crystal & space group & method & reflectivity for light of wavelength 450 nm [%] & reflectivity for light of wavelength 550 nm [%] & reflectivity for light of wavelength 633 nm [%] & reflectivity for light of wavelength 650 nm [%] \\
\hline
Ca2Ni3RuGe4 & P-4m2 & DFT (r2SCAN) & 44 & 56 & 60 & 61 \\
monoclinic SnCuBaAs2 & C2/m, #12 & r2SCAN+rVV10 & 42 & 43 & 40 & 39 \\